Computed values

Formula, Symmetry, Theory, Long-wavelength limit of the optical refractive index n∞, High-frequency relative permittivity, Δn(λ → ∞), Δn(589 nm), Direct optical absorption onset E_onset at 1 μm⁻¹ [eV]
Ag1 F8 Li2 Ru1, Cmmm, r2SCAN shifted to the HSE06 gap, 2.38, 5.68, 1.666, 4.133, 1.35